* SrCu2S2 [Fddd]: r2SCAN shifted to the HSE06 gap theoretical E_onset − E_g 0.22 eV, optical absorption edge at 10 μm⁻¹ (direct transitions only) 3.03 eV, optical absorption coefficient for vertical transitions at a wavelength of 589 nm 0.89 per μm, limiting efficiency of a 0.5-micrometre-thick solar cell based on the direct absorption spectrum 19.2 %
* Sr2MnN3 [P-1]: r2SCAN shifted to the HSE06 gap theoretical E_onset − E_g 0.01 eV, optical absorption edge at 10 μm⁻¹ (direct transitions only) 2.11 eV, optical absorption coefficient for vertical transitions at a wavelength of 589 nm 9.8 per μm, limiting efficiency of a 0.5-micrometre-thick solar cell based on the direct absorption spectrum 28.0 %
* Sr2MgMoN4 [Pmmn]: r2SCAN shifted to the HSE06 gap theoretical E_onset − E_g 0.11 eV, optical absorption edge at 10 μm⁻¹ (direct transitions only) 4.04 eV, optical absorption coefficient for vertical transitions at a wavelength of 589 nm 0.00 per μm, limiting efficiency of a 0.5-micrometre-thick solar cell based on the direct absorption spectrum 7.5 %
* Rb2MoOBr5 [I4mm]: r2SCAN+U+rVV10 shifted to the HSE06 gap theoretical E_onset − E_g 0.11 eV, optical absorption edge at 10 μm⁻¹ (direct transitions only) 2.94 eV, optical absorption coefficient for vertical transitions at a wavelength of 589 nm 0.00 per μm, limiting efficiency of a 0.5-micrometre-thick solar cell based on the direct absorption spectrum 9.2 %
* Ba4Ga4SnSe12 [P-42_1c]: r2SCAN+rVV10 shifted to the HSE06 gap theoretical E_onset − E_g 0.04 eV, optical absorption edge at 10 μm⁻¹ (direct transitions only) 3.04 eV, optical absorption coefficient for vertical transitions at a wavelength of 589 nm 0.00 per μm, limiting efficiency of a 0.5-micrometre-thick solar cell based on the direct absorption spectrum 12.4 %
* Cs2GeBr5F [I4mm]: r2SCAN+rVV10 shifted to the HSE06 gap theoretical E_onset − E_g 0.41 eV, optical absorption edge at 10 μm⁻¹ (direct transitions only) 3.49 eV, optical absorption coefficient for vertical transitions at a wavelength of 589 nm 0.00 per μm, limiting efficiency of a 0.5-micrometre-thick solar cell based on the direct absorption spectrum 7.9 %
* Ba2LaGaSe5 [Cmc21]: r2SCAN+rVV10 shifted to the HSE06 gap theoretical E_onset − E_g 0.17 eV, optical absorption edge at 10 μm⁻¹ (direct transitions only) 3.62 eV, optical absorption coefficient for vertical transitions at a wavelength of 589 nm 2.2 per μm, limiting efficiency of a 0.5-micrometre-thick solar cell based on the direct absorption spectrum 22.1 %
* ordered W0.75Mo0.25Se0.5S1.5 [P3m1]: r2SCAN+rVV10 shifted to the HSE06 gap theoretical E_onset − E_g 0.90 eV, optical absorption coefficient for vertical transitions at a wavelength of 589 nm 7.3 per μm, limiting efficiency of a 0.5-micrometre-thick solar cell based on the direct absorption spectrum 11.9 %